First-principles data

Compound, Symmetry, Case, Functional, Result, experimental value
Sc2PdCu2, I4/mmm, -, "r²SCAN, harmonic", "upper-to-lower edge frequency ratio of the lowest phonon band gap (r2SCAN, 1 if no gap) 1; zero-point vibrational energy (ZPVE) from the r2SCAN meta-GGA 28.1 meV atom⁻¹; r2SCAN vibrational entropy at 298 K 179.5 J/(mol K)", -
Cu6Cr3RhMo4O24, R-3, -, "harmonic phonons (r²SCAN, with PBEsol+U's Born charges)", "upper-to-lower edge frequency ratio of the lowest phonon band gap (r2SCAN, 1 if no gap) 1.04; zero-point vibrational energy (ZPVE) from the r2SCAN meta-GGA 70.6 meV atom⁻¹; r2SCAN vibrational entropy at 298 K 631 J/(mol K); harmonic phonon specific heat Cph at 298 K using the r2SCAN functional 707 J/(mol K)", -
ZnTeO4, P21/c, element: Te, "r²SCAN+rVV10, harmonic", "upper-to-lower edge frequency ratio of the lowest phonon band gap (r2SCAN, 1 if no gap) 1.02; zero-point vibrational energy (ZPVE) from the r2SCAN meta-GGA 70.9 meV atom⁻¹; r2SCAN vibrational entropy at 298 K 109.8 J/(mol K); tellurium phonon band centre ωav (r2SCAN) 256 cm^-1; mean force constant of Te (r2SCAN) 703 N/m; RMS displacement of Te along one axis at 0 K (r2SCAN) 0.0273 Å", -
Cd3BeTe4, P-43m, -, "r²SCAN, harmonic", "upper-to-lower edge frequency ratio of the lowest phonon band gap (r2SCAN, 1 if no gap) 2.25; zero-point vibrational energy (ZPVE) from the r2SCAN meta-GGA 25.3 meV atom⁻¹; r2SCAN vibrational entropy at 298 K 339.2 J/(mol K)", -
hexagonal InGaO3, P6_3/mmc, -, "r²SCAN, harmonic", "upper-to-lower edge frequency ratio of the lowest phonon band gap (r2SCAN, 1 if no gap) 1; zero-point vibrational energy (ZPVE) from the r2SCAN meta-GGA 66.5 meV atom⁻¹; r2SCAN vibrational entropy at 298 K 93.0 J/(mol K)", -
V3Os5CuGe, R3m, element: Ge, "r²SCAN, harmonic", "upper-to-lower edge frequency ratio of the lowest phonon band gap (r2SCAN, 1 if no gap) 1; zero-point vibrational energy (ZPVE) from the r2SCAN meta-GGA 33.7 meV atom⁻¹; r2SCAN vibrational entropy at 298 K 312 J/(mol K); germanium phonon band centre ωav (r2SCAN) 206 cm^-1; mean force constant of Ge (r2SCAN) 195 N/m; RMS displacement of Ge along one axis at 0 K (r2SCAN) 0.0355 Å", -
K4Ta2Se9, P-1, -, "r²SCAN, harmonic", "upper-to-lower edge frequency ratio of the lowest phonon band gap (r2SCAN, 1 if no gap) 1.08; zero-point vibrational energy (ZPVE) from the r2SCAN meta-GGA 22.8 meV atom⁻¹; r2SCAN vibrational entropy at 298 K 656 J/(mol K)", -
defect chalcopyrite cadmium thiogallate (CdGa2S4), -, element: Cd, "r²SCAN, harmonic", "upper-to-lower edge frequency ratio of the lowest phonon band gap (r2SCAN, 1 if no gap) 1.2; zero-point vibrational energy (ZPVE) from the r2SCAN meta-GGA 40.1 meV atom⁻¹; r2SCAN vibrational entropy at 298 K 211.4 J/(mol K); cadmium phonon band centre ωav (r2SCAN) 99 cm^-1; mean force constant of Cd (r2SCAN) 95 N/m; RMS displacement of Cd along one axis at 0 K (r2SCAN) 0.0454 Å", "standard entropy 226.1 J/(mol K) (298 K, heat capacity integration)"
platinum digermanide (PtGe2), Pnnm, -, "r²SCAN, harmonic", "upper-to-lower edge frequency ratio of the lowest phonon band gap (r2SCAN, 1 if no gap) 1; zero-point vibrational energy (ZPVE) from the r2SCAN meta-GGA 28.1 meV atom⁻¹; r2SCAN vibrational entropy at 298 K 107.7 J/(mol K)", -
Ba6ThO8, Fm-3m, -, "r²SCAN, harmonic", "upper-to-lower edge frequency ratio of the lowest phonon band gap (r2SCAN, 1 if no gap) 1.16; zero-point vibrational energy (ZPVE) from the r2SCAN meta-GGA 35.2 meV atom⁻¹; r2SCAN vibrational entropy at 298 K 504 J/(mol K)", -
Ga2Al2Hf3Sn2O16, C2/m, -, "r²SCAN, harmonic", "upper-to-lower edge frequency ratio of the lowest phonon band gap (r2SCAN, 1 if no gap) 1; zero-point vibrational energy (ZPVE) from the r2SCAN meta-GGA 72.6 meV atom⁻¹; r2SCAN vibrational entropy at 298 K 435 J/(mol K)", -
Ca2SnO4, P-62m, -, "r²SCAN, harmonic", "upper-to-lower edge frequency ratio of the lowest phonon band gap (r2SCAN, 1 if no gap) 1.04; zero-point vibrational energy (ZPVE) from the r2SCAN meta-GGA 60.4 meV atom⁻¹; r2SCAN vibrational entropy at 298 K 140.0 J/(mol K)", Ca2SnO4 (Pbam): standard entropy 128.3 J/(mol K) (298 K)
LiTiO2, I4_1/amd, -, "r²SCAN, harmonic", "upper-to-lower edge frequency ratio of the lowest phonon band gap (r2SCAN, 1 if no gap) 1.07; zero-point vibrational energy (ZPVE) from the r2SCAN meta-GGA 72.0 meV atom⁻¹; r2SCAN vibrational entropy at 298 K 58.4 J/(mol K); volumetric heat capacity at 298 K in the harmonic approximation (r2SCAN) 3.58 MJ/(m³·K)", -
ThMn7Pt24, Pm-3m, -, "r²SCAN, harmonic", "upper-to-lower edge frequency ratio of the lowest phonon band gap (r2SCAN, 1 if no gap) 1; zero-point vibrational energy (ZPVE) from the r2SCAN meta-GGA 24.3 meV atom⁻¹; r2SCAN vibrational entropy at 298 K 1242 J/(mol K)", -
TiTa2C2, C2/c, -, "r²SCAN, harmonic", "upper-to-lower edge frequency ratio of the lowest phonon band gap (r2SCAN, 1 if no gap) 1.09; zero-point vibrational energy (ZPVE) from the r2SCAN meta-GGA 67.7 meV atom⁻¹; r2SCAN vibrational entropy at 298 K 103.5 J/(mol K)", -
FeGaTeO6, P-31c, -, "harmonic phonons (r²SCAN, with PBEsol+U's Born charges)", "upper-to-lower edge frequency ratio of the lowest phonon band gap (r2SCAN, 1 if no gap) 1.04; zero-point vibrational energy (ZPVE) from the r2SCAN meta-GGA 73.5 meV atom⁻¹; r2SCAN vibrational entropy at 298 K 146.7 J/(mol K); harmonic phonon specific heat Cph at 298 K using the r2SCAN functional 163.8 J/(mol K)", -
sulvanite-type Cu3VTe4, P-43m, -, "r²SCAN, harmonic", "upper-to-lower edge frequency ratio of the lowest phonon band gap (r2SCAN, 1 if no gap) 1.56; zero-point vibrational energy (ZPVE) from the r2SCAN meta-GGA 27.1 meV atom⁻¹; r2SCAN vibrational entropy at 298 K 306.4 J/(mol K)", -
LaNb2Ge2, I4/mmm, -, "r²SCAN, harmonic", "upper-to-lower edge frequency ratio of the lowest phonon band gap (r2SCAN, 1 if no gap) 1; zero-point vibrational energy (ZPVE) from the r2SCAN meta-GGA 31.2 meV atom⁻¹; r2SCAN vibrational entropy at 298 K 163.0 J/(mol K)", -
BaLaScZrO6, C2/m, -, "r²SCAN, harmonic", "upper-to-lower edge frequency ratio of the lowest phonon band gap (r2SCAN, 1 if no gap) 1.18; zero-point vibrational energy (ZPVE) from the r2SCAN meta-GGA 55.2 meV atom⁻¹; r2SCAN vibrational entropy at 298 K 234 J/(mol K)", -
Zr3SiO8, I-42m, -, "r²SCAN, harmonic", "upper-to-lower edge frequency ratio of the lowest phonon band gap (r2SCAN, 1 if no gap) 1.02; zero-point vibrational energy (ZPVE) from the r2SCAN meta-GGA 78.6 meV atom⁻¹; r2SCAN vibrational entropy at 298 K 191 J/(mol K)", -
magnesium metaborate (MgB2O4), C2/c, -, "r²SCAN, harmonic", "upper-to-lower edge frequency ratio of the lowest phonon band gap (r2SCAN, 1 if no gap) 1; zero-point vibrational energy (ZPVE) from the r2SCAN meta-GGA 116.3 meV atom⁻¹; r2SCAN vibrational entropy at 298 K 63.7 J/(mol K)", -
K4P2O6·4H2O, Cc, -, "r²SCAN+rVV10, harmonic", "upper-to-lower edge frequency ratio of the lowest phonon band gap (r2SCAN, 1 if no gap) 1.04; zero-point vibrational energy (ZPVE) from the r2SCAN meta-GGA 150.3 meV atom⁻¹; r2SCAN vibrational entropy at 298 K 434 J/(mol K)", -
Ca8Mn8ZrSi7O32, Cm, -, "harmonic phonons (r²SCAN, with PBEsol+U's Born charges)", "upper-to-lower edge frequency ratio of the lowest phonon band gap (r2SCAN, 1 if no gap) 1.02; zero-point vibrational energy (ZPVE) from the r2SCAN meta-GGA 73.0 meV atom⁻¹; r2SCAN vibrational entropy at 298 K 1047 J/(mol K); harmonic phonon specific heat Cph at 298 K using the r2SCAN functional 1025 J/(mol K)", -
AgAl3Sb2Te2, P-4m2, element: Ag, "r²SCAN+rVV10, harmonic", "upper-to-lower edge frequency ratio of the lowest phonon band gap (r2SCAN, 1 if no gap) 1.7; zero-point vibrational energy (ZPVE) from the r2SCAN meta-GGA 31.8 meV atom⁻¹; r2SCAN vibrational entropy at 298 K 296.0 J/(mol K); silver phonon band centre ωav (r2SCAN) 81 cm^-1; mean force constant of Ag (r2SCAN) 55 N/m; RMS displacement of Ag along one axis at 0 K (r2SCAN) 0.0531 Å", -